DFT results

| crystal | symmetry | case | method | remark | result |
|---|---|---|---|---|---|
| BaPdTl₃ (112) surface | #107 | - | r²SCAN | on the Pd side of (112), next to Pd | H₂ dissociation barrier relative to the adsorbed molecule at the r2SCAN level 0.40 eV; dissociative adsorption barrier of gas-phase H₂ (r2SCAN) 0.324 eV; transition-state (TS) energy for H₂ splitting at the r2SCAN level 0.32 eV |
| MgHg4Te5 | I-4m2 | (1110) surface | r²SCAN | on (1 1 10), next to Hg and Te | H₂ dissociation barrier relative to the adsorbed molecule at the r2SCAN level 1.44 eV; dissociative adsorption barrier of gas-phase H₂ (r2SCAN) 1.359 eV; dissociative chemisorption energy of H₂ with fragments on neighbouring sites at the r²SCAN level 0.85 eV; transition-state (TS) energy for H₂ splitting at the r2SCAN level 1.36 eV |